Simulation summary

Compound & Space group & Theory & Result \\
\hline
MoRu & R-3m & PBE & unit-cell volume (hexagonal axes, 6 atoms) 88.99 Å³; volume per atom 14.83 Å³ \\
FeAu3 & Pmmn & HSE06 & conventional cell volume (Z = 2) 134.4 Å³ \\
RbMnAs & P4/nmm & PBE & unit cell volume 201.6 Å³; number of atoms in the cell 6 \\
ZnBeTe2 & Cmmm & r2SCAN+rVV10 & unit cell volume (16 atoms) 423.4 Å³ \\
Li2Fe3F8 & P-1 & r2SCAN+U & unit cell volume 145.0 Å³; number of atoms in the cell 13 \\
SnGeO4 & P2_1/c & HSE06 & unit cell volume (12 atoms) 127.0 Å³ \\
LaIrGa5 & P4/mmm & PBEsol & unit cell volume 133.3 Å³; number of atoms in the cell 7 \\
Cu8GeTeS5 & Pmn21 & r2SCAN & cell volume V 501.3 Å³; number of atoms in the cell 30 \\
Cu2NiSn & P4/mmm & r2SCAN & unit cell volume (Z = 1) 53.77 Å³ \\
Ga2AlB2P5 & Cm & LDA & unit cell volume 320.8 Å³; number of formula units Z 2; volume per atom 16.04 Å³ \\
Sr3RuO6 & C2/m & r2SCAN & unit cell volume (20 atoms) 294.1 Å³; volume per atom 14.71 Å³ \\
MnSc2S2Se2 & P1 & r2SCAN & cell volume V (Z = 1) 190.4 Å³ \\